{"compound": "BaCa2PtY", "space_group": "P4/mmm, No. 123", "method": "r2SCAN", "hyperbolic bandwidth [eV]": 0.00, "⟨ε2^inter⟩ (800–2500 nm)": 27}